{"formula": "(110) Ba2SnS4 surface", "sg": "P21/c", "xc": "the study of adsorption in HSE06 (starting from r²SCAN+rVV10's structures)", "adsorption energy E_ads of H at the HSE06 level [eV]": 0.78}